Simulation summary

Compound & Space group & Case & Method & Remark & Result \\
\hline
Li2 Mg1 O4 Pd1 & P2/m, no. 10 & - & r2SCAN & - & Bader partial charge averaged over Li sites 0.91 e; Bader partial charge averaged over Mg sites 1.74 e; Bader partial charge averaged over Pd sites 1.42 e; Bader partial charge averaged over O sites -1.24 e \\
Mg2 O1 Se1 & Pmmn, no. 59 & selenium on the oxygen site (SeO) & r²SCAN with HSE06 band edges & - & spectral width of the emission at room temperature (e⁻ capture, initial q = +1) 0.52 eV \\
As1 F2 O6 P1 Se1 & P3, no. 143 & - & rVV10 & - & electron effective mass m* 1.26 mₑ \\
double perovskite Sr$_2$YSbO$_6$ & - & strontium vacancy defect (VSr), at the allowed chemical potentials that minimize its formation energy & r²SCAN with HSE06 band edges & - & midgap formation energy 0.71 eV \\
magnesite (MgCO$_3$) & - & thulium dopant on a magnesium site (TmMg) & r²SCAN with HSE06 band edges & - & free-to-bound emission linewidth at room temperature (hole capture in charge state 0) 1.18 eV \\
Fe1 Pd12 V3 & P4/mmm, no. 123 & - & r2SCAN & - & volume magnetization μ$_{0M}$ 0.30 T; spin polarization at the Fermi level 1 % \\
Ti3Ni2Ru & P4/mmm & - & r2SCAN & - & Ti 3d PDOS at E$_F$ (states/eV/Ti atom) 0.95; Ni 3d PDOS at E$_F$ (states/eV/Ni atom) 0.65; Ru 4d PDOS at E$_F$ (states/eV/Ru atom) 0.21 \\
O2 Te1 & Pmc2$_1$, no. 26 & - & r2SCAN & signs depend on the cell's orientation & second-order NLO tensor element d$_{33}$ -11.7 pm/V; second-order NLO tensor element d$_{31}$ -10.5 pm/V; second-order NLO tensor element d$_{32}$ -0.74 pm/V \\
C1 Ge3 La5 & P6$_3$/mcm, no. 193 & - & r2SCAN & - & color coordinate L* 74; redness (a*) -2; yellowness (b*) 1; chroma in the CIE L*a*b* colour space 3 \\
Hf2 Te8 Ti1 Zr1 & C2/m, no. 12 & - & r²SCAN+D3(BJ) & - & formation energy per atom -0.96 eV per atom \\
C6H6ClO2PSn & P-1 & - & r²SCAN+rVV10 & - & tin 5s occupation number per atom 1.7; occupied Sn 5s band center relative to the valence band maximum -3.29 eV; tin 5p occupation number per atom 1.1; occupied Sn 5p band center relative to the valence band maximum -2.53 eV; hydrogen 1s occupation number per atom 0.8; occupied H 1s band center relative to the valence band maximum -5.26 eV \\
C$_{14}$H$_{12}$CdN$_8$S$_2$ & P$\bar{1}$, no. 2 & holes & r²SCAN+SOC & The holes are so heavy that they may hop rather than move in bands, which the calculation assumes & Seebeck coefficient S at room temperature and doping concentration 1e+18 cm⁻³ 721 μV/K; Seebeck coefficient S at room temperature and doping concentration 1e+19 cm⁻³ 522 μV/K; Seebeck coefficient S at room temperature and doping concentration 1e+20 cm⁻³ 323 μV/K; Seebeck coefficient S at room temperature and doping concentration 1e+21 cm⁻³ 108 μV/K \\
Ga1 Ho6 Ni2 & Immm, no. 71 & - & r2SCAN & - & ε″ (interband, 3 eV) 12; ε″ (interband, 5 eV) 5.5 \\
Se4 Sn1 Ti1 & P2/m, no. 10 & - & r²SCAN+rVV10 & - & plasma energy ħω_p 1.89 eV; root-mean-square Fermi velocity 3.50 ×10⁵ m/s; ρ·λ 52.7 ×10⁻¹⁶ Ω m²; minimum plasma energy ħω_p 1.34 eV; largest principal value of ω$_p$ 2.13 eV; ρ$_{0λ}$ along the best axis 38.3 ×10⁻¹⁶ Ω m² \\
Tl6TeO6 & R-3 & - & r2SCAN & - & static dielectric constant ε$_0$ 26.6 \\
As2 Ca1 Sb2 Sr1 & Pm, no. 6 & - & r²SCAN+rVV10 & - & unscreened intraband plasma energy 3.03 eV; smallest principal Drude plasma energy ħω_p 1.35 eV; first (lowest) plasmon energy 13.67 eV; plasmonic FOM (−Re ε/Im ε) at 633 nm 0.56; total solar absorptance of an opaque surface 47 % \\
N1 Pd1 V2 & P6$_3$/mmc, no. 194 & - & vdW-DF-cx & - & computed electronic band gap 0.00 eV \\
carlfriesite (CaTe$_3$O$_8$) & - & - & HSE06 & - & lattice thermal conductivity along the a axis at room temperature from the Boltzmann transport equation with HSE06 3.56 W/m·K; HSE06 phonon thermal conductivity in the b direction at room temperature from Boltzmann transport theory 2.62 W/m·K; HSE06 lattice thermal conductivity κ$_{lat}$ in the c direction at room temperature from the phonon Boltzmann equation 5.54 W/m·K; κ-weighted median phonon MFP (HSE06, BTE, 300 K) 31.4 nm; average isotopically pure lattice thermal conductivity at room temperature (BTE, HSE06) 4.11 W/m·K; Γ$_{4ph}$/Γ$_{total}$ of heat-carrying modes (300 K, BTE, HSE06) 4.2 % \\
In1 Ta2 Ti4 & C2/m, no. 12 & - & r2SCAN & - & Ti 3d PDOS at E$_F$ (states/eV/Ti atom) 0.94; Ta 5d PDOS at E$_F$ (states/eV/Ta atom) 0.85; In 5s PDOS at E$_F$ (states/eV/In atom) 0.026; In 5p PDOS at E$_F$ (states/eV/In atom) 0.25 \\
Co3 Ge6 Li3 O16 & P2$_1$, no. 4 & - & r²SCAN+U & - & maximum longitudinal piezoelectric strain coefficient 0.7 pC/N; e$_{33}$,max 0.13 C m⁻²; maximum e$_{31}$,f 0.09 C m⁻²; hydrostatic piezoelectric charge coefficient 0.4 pC/N; minimum principal piezoelectric strain coefficient for a field along the polar axis -0.5 pC/N; max. piezoelectric shear coefficient d$_{shear}$ 1.0 pC/N \\
O2 Rb1 Sm1 & R$\bar{3}$m, no. 166 & small hole polaron & r2SCAN & - & polaron self-trapping energy 0.49 eV; level position above the VBM 1.36 eV; lattice distortion energy 0.87 eV \\
hexagonal GaP & - & - & r2SCAN & - & V$_{zz}$ at the Ga nucleus 0.25 ×10²¹ V/m²; η of the EFG at Ga 0.00; modulus of the gallium nuclear quadrupole coupling e²Qq/h 1.04 MHz; highest Ga NQR frequency 0.522 MHz; V$_{zz}$ at the P nucleus 0.43 ×10²¹ V/m²; η of the EFG at P 0.00 \\
C3 Cu2 S3 & P$\bar{1}$, no. 2 & magnesium dopant on a sulfur site (MgS) (site 1 of 3), site fraction 1/12 & PET-OMat-S (machine-learned potential) & - & ΔE$_{sub}$ 0.85 eV \\
K$_3$Nd(C$_2$O$_4$)$_3$·3H$_2$O & P$\bar{1}$, no. 2 & - & r²SCAN+rVV10 & 4f levels left out & energy above hull (E$_{hull}$) 54 meV per atom; mass density 2.61 g cm⁻³ \\